Compound	Space group	Method	Result
ScCuSe$_2$	P$\bar{4}$2$_1$m	r2SCAN	conventional cell volume 162.0 Å³; number of atoms in the cell 8; volume per atom 20.25 Å³
HfTiNi	Pnma	r2SCAN	conventional cell volume (12 atoms) 197.3 Å³
In$_3$AlAs$_4$	P3m1	r2SCAN+rVV10	conventional cell volume 214.0 Å³; number of formula units Z 1
Ru$_2$NiAl$_3$	P$\bar{3}$m1	PBE	conventional cell volume 78.20 Å³; number of formula units Z 1; volume per atom 13.03 Å³
Zr$_2$Pt$_2$GaSb	P$\bar{4}$m2	r2SCAN	conventional cell volume (Z = 1) 124.3 Å³
MgCN$_2$	P6$_3$/mmc	PET-OMat-S (machine-learned potential)	conventional cell volume 89.59 Å³; number of atoms in the cell 8
Ga$_4$Al$_3$P$_4$As$_3$	R3m	MACE-MPA-0 (machine-learned potential)	conventional cell volume (hexagonal axes) 923.3 Å³; number of atoms in the cell 42; volume per atom 21.98 Å³
Cs2PbPdF6	Fm-3m	r2SCAN	conventional cell volume (40 atoms) 777.6 Å³